| Compound | Symmetry | Theory | Remark | Top optical phonon [cm⁻¹] |
|---|---|---|---|---|
| C4H20MnN2O10S2 | No. 2 | r2SCAN+U+rVV10 | without LO-TO splitting | 3459 |